Calculations on the (110) tetragonal CaLa₄Ag₅ surface (space group P4/mmm, tetragonal) (10.5 Å film) with BEEF-vdW yield a workfunction of 3.1 eV.
Calculations on the (01-12) rhombohedral ordered HgSe₀.₈S₀.₂ surface (space group R3m, rhombohedral) (terminated by Se over Hg, Se, Hg and S) with r2SCAN+rVV10 yield a workfunction of 5.7 eV.
Calculations on the (30-1) surface of Ba3Ge2N2 (space group P21/m) with r²SCAN yield a workfunction of 2.5 eV.
Calculations on the (11-20) hexagonal Ti₆Si₂B surface (space group P-62m, hexagonal) (terminated by 2 Ti over Si₂B) with r²SCAN yield a workfunction of 3.7 eV.
Calculations on the (110) orthorhombic Y₄AuTe₃ surface (space group Cmmm, orthorhombic) (terminated by a half layer of Te over 2 Y) with r2SCAN+rVV10 yield a workfunction of 4.5 eV.
Calculations on the (021) orthorhombic TbNiIn₂ surface (space group Cmcm, orthorhombic) (no spin) with r2SCAN+rVV10 yield a workfunction of 3.9 eV.
Calculations on the (010) monoclinic CaAg₂IrF₈ surface (space group P2/m, monoclinic) (terminated by a half layer of CaF₂ over Ag) with r²SCAN yield a workfunction of 5.3 eV.
Calculations on the (010) orthorhombic V₃BC₂ surface (space group Cmcm, orthorhombic) with r²SCAN yield a workfunction of 4.0 eV.
Calculations on the (001) tetragonal Ta₂Ru₃Zn₂ surface (space group I4/mmm, tetragonal) with r²SCAN yield a workfunction of 3.7 eV.
Calculations on the (013) orthorhombic La₃CuSn₂ surface (space group Pnma, orthorhombic) with GGA-PBEsol yield a workfunction of 3.3 eV.
Calculations on the (100) tetragonal Fe₇Ga surface (space group I4/mmm, tetragonal) with r²SCAN yield a workfunction of 4.8 eV.
Calculations on the (211) surface of antiperovskite Ba3SnO (space group Pm-3m) with r2SCAN+rVV10 yield a workfunction of 2.1 eV.